First-principles data

Fe4O5 (Cmcm)
functional: r2SCAN+D4
μ_spin(Fe): 3.65 μB
μ_spin(O): 0.34 μB

Fe3Al2Si4 (Cmcm)
functional: DFT-LDA
μ_spin(Fe): 0.00 μB